First-principles data

Task: estimate the DFT-r2SCAN result for V$_{3}$W$_{3}$Mo$_{2}$ (Immm, no. 71).
Answer: bulk modulus K 263 GPa

Task: estimate the DFT-HSE06 result for the $\mathrm{Mg_{Sc}}$ defect in ScSb$_{3}$Te$_{6}$ (R-3m, no. 166).
Answer: (0/-) defect level above the top of the valence band 0.00 eV and (0/-) defect level below the bottom of the conduction band 1.02 eV

Q: What does optB88-vdW give for La$_{4}$CuAu$_{2}$Ge (Pmm2, no. 25) (remark: doubtful: it includes the strain energy of another functional's geometry)?
A: The E$_{mix}$ (ref. La$_{4}$Au$_{3}$Ge and La$_{4}$Cu$_{3}$Ge, both Pmm2) is 5.555 meV per atom.

Task: estimate the r2SCAN+rVV10 with HSE06 band edges result for Li on Sr's site in SrIn2S4 (Fddd) (site 8b at 0.12 0.12 0.62) (remark: further charges may be stable).
Answer: photoluminescence linewidth at 300 K for recombination of a conduction-band electron with the defect in charge state 0 0.44 eV

Task: estimate the r2SCAN+U result for MgMn2(BO3)2 (R-3).
Answer: hole effective mass in the ab plane 3.1 mₑ and hole effective mass along c 22 mₑ

Task: estimate the DFT-r2SCAN result for the CuCdAlS$_{3}$(010) surface (Cm, no. 8).
Answer: valence band maximum below the vacuum level 5.39 eV

Task: estimate the DFT-PBEsol result for a (010)-oriented slab of K$_{2}$NaGaAs$_{2}$ (≈7-Å-thick layer).
Answer: a-axis length 6.536 Å, b lattice parameter 6.703 Å, mean nearest-neighbour distance 2.837 Å and distance between the outermost atomic planes 5.062 Å

Q: What does DFT-r2SCAN give for SrCu$_{3}$Sn$_{4}$O$_{12}$ (Im-3, no. 204)?
A: The magnetization M is 0.15 μB per atom.

Q: What does DFT-PBEsol give for V$_{10}$CuAg (C2/m, no. 12)?
A: The bulk modulus K is 188 GPa.

Q: What does DFT-r2SCAN give for SrAu$_{5}$Sb$_{2}$ (Immm, no. 71)?
A: The Sr 4d PDOS at E$_{F}$ (states/eV/Sr atom) is 0.26, the Au 5d PDOS at E$_{F}$ (states/eV/Au atom) is 0.096, the Sb 5s PDOS at E$_{F}$ (states/eV/Sb atom) is 0.055 and the Sb 5p PDOS at E$_{F}$ (states/eV/Sb atom) is 0.51.

Task: estimate the r2SCAN+rVV10 result for Rb$_{2}$Hg$_{2}$SnI$_{4}$ (I4/mmm, no. 139).
Answer: ΔH$_{f}$ -0.91 eV atom⁻¹

Q: What does DFT-r2SCAN give for CaLaCuZn (F-43m, no. 216)?
A: The elastic stiffness constant C$_{11}$ is 78.8 GPa, the elastic stiffness constant C$_{12}$ is 32.7 GPa and the elastic stiffness constant C$_{44}$ is 25.9 GPa.

Q: What does DFT-r2SCAN give for La$_{2}$Pd$_{3}$AgSn$_{4}$ (P-4m2, no. 115)?
A: The imaginary part of the interband dielectric function at 0.5 eV is 42, the imaginary part of the interband dielectric function at 0.75 eV is 33, the imaginary part of the interband dielectric function at 1 eV is 20, the imaginary part of the interband dielectric function at 1.25 eV is 17, the imaginary part of the interband dielectric function at 1.5 eV is 15 and the imaginary part of the interband dielectric function at 2 eV is 15.

Task: estimate the DFT-r2SCAN result for V$_{8}$Al$_{3}$ (C2/m, no. 12).
Answer: magnetization M 0.00 μB per atom

Q: What does HSE06+BSE give for CuC$_{2}$N$_{3}$ (Cmcm, no. 63) ((001) in-plane biaxial strain of -1%)?
A: The lowest direct exciton binding energy is 0.749 eV, the E$_{opt}$ (first bright exciton) is 3.277 eV and the real part of the complex refractive index at 589 nm with excitonic effects is 2.277.

Q: What does DFT-r2SCAN give for TaNi$_{9}$Ge$_{2}$ (P4/mmm, no. 123)?
A: The imaginary part of the interband dielectric function at 0.5 eV is 23, the imaginary part of the interband dielectric function at 0.75 eV is 47, the imaginary part of the interband dielectric function at 1 eV is 54, the imaginary part of the interband dielectric function at 1.25 eV is 59, the imaginary part of the interband dielectric function at 1.5 eV is 55 and the imaginary part of the interband dielectric function at 2 eV is 25.

Q: What does r2SCAN with HSE06 band edges give for B on Si's site in NaSi (C2/c) (site 8f at 0.1 0.46 0.86, in the growth that favours it most)?
A: The E$_{f}$(q = -1, E$_{F}$ = E$_{VBM}$) is 2.68 eV.

Q: What does DFT-r2SCAN give for the (0001) surface of Sc4S (R-3m) (ending in Sc over Sc and S)?
A: The average surface stress (f$_{xx}$ + f$_{yy}$)/2 (positive in tension) is 0.6 N/m.

Task: estimate the DFT-r2SCAN result for TiFeCo$_{2}$Ir$_{2}$Ga$_{2}$ (P-4m2, no. 115).
Answer: ΔH$_{f}$ -0.54 eV atom⁻¹

Q: What does DFT-r2SCAN give for CaNi$_{4}$Ag (F-43m, no. 216)?
A: The magnetic moment at the Ca site is -0.04 Bohr magnetons and the magnetic moment at the Ni site is 0.53 Bohr magnetons.

Task: estimate the r2SCAN+rVV10 result for MgAl2Cl8 (C2/c).
Answer: specific heat at constant volume at 298 K 0.672 J g⁻¹ K⁻¹

Task: estimate the r2SCAN+rVV10 result for PdGeBi (C2/m).
Answer: calculated band gap in the presence of spin-orbit coupling 0.00 eV

Task: estimate the HSE06 + SOC result for holes in CaCuScTe3 (P21/m).
Answer: Seebeck coefficient α for a doping density of 1e+18/cm³ at 300 K 416 μV K⁻¹, Seebeck coefficient α for a doping density of 1e+19/cm³ at 300 K 228 μV K⁻¹ and Seebeck coefficient α for a doping density of 1e+20/cm³ at 300 K 99 μV K⁻¹

Task: estimate the DFT-r2SCAN result for WFe$_{3}$Al$_{2}$ (P4/mmm, no. 123).
Answer: imaginary part of the interband dielectric function at 0.5 eV 36, imaginary part of the interband dielectric function at 0.75 eV 34, imaginary part of the interband dielectric function at 1 eV 42, imaginary part of the interband dielectric function at 1.25 eV 38, imaginary part of the interband dielectric function at 1.5 eV 32 and imaginary part of the interband dielectric function at 2 eV 19

Q: What does DFT-HSE06 give for Na$_{2}$AgTlF$_{6}$ (R3, no. 146) ((11-20) in-plane biaxial strain of -1%)?
A: The lattice strain perpendicular to the (11-20) planes is 1.043 %.

Task: estimate the DFT-r2SCAN result for YRuCu (Cmcm, no. 63).
Answer: imaginary part of the interband dielectric function at 3 eV 14 and imaginary part of the interband dielectric function at 5 eV 7.7

Task: estimate the DFT-r2SCAN result for Ta$_{2}$P (Pnnm, no. 58).
Answer: mean atoms-in-molecules (AIM) basin volume for Ta 15.1 Å³ and mean atoms-in-molecules (AIM) basin volume for P 17.1 Å³

Task: estimate the r2SCAN+U result for CuNiCoF$_{6}$ (C2/c, no. 15).
Answer: magnetization M 0.44 μB per atom

Task: estimate the r2SCAN+rVV10 result for the hexagonal antiperovskite Ba$_{3}$BiN(10-10) surface (Bi-terminated, with Ba beneath).
Answer: perpendicular relaxation of the outermost bismuth atoms away from the slab's central plane -0.30 Å

Q: What does r2SCAN with HSE06 band edges give for interstitial H in CdGeAsP (I212121) (in the growth that favours it most)?
A: The E$_{f}$(q = +1, E$_{F}$ = E$_{VBM}$) is 0.69 eV, the E$_{f}$(q = 0, E$_{F}$ = E$_{VBM}$) is 1.73 eV and the E$_{f}$(q = -1, E$_{F}$ = E$_{VBM}$) is 2.86 eV.

Task: estimate the r2SCAN + SOC result for YbI$_{2}$ (P-3m1, no. 164) (remark: The undoped crystal's own electrons and holes change the coefficient by 10 μV/K or more up to 10¹⁹ per cm³ at 300 K, up to 10²¹ at 600 K and up to 10²¹ at 900 K, and the second set's often at heavier doping and lower temperature too. Those values, of which some even have their sign reversed, hang on the gap, and on giving electrons and holes the same relaxation time. r2SCAN usually makes a gap too narrow. HSE06 gives these bands a gap of 2.43 eV; The holes are so heavy that they may hop rather than move in bands, which the calculation assumes).
Answer: Seebeck coefficient S of the undoped material at 300 K -622 μV K⁻¹, Seebeck coefficient S of the undoped material at 600 K -328 μV K⁻¹ and Seebeck coefficient S of the undoped material at 900 K -243 μV K⁻¹

Task: estimate the r2SCAN+D3(BJ) result for InGa3P3As (P3m1).
Answer: calculated minimum direct energy gap 1.058 eV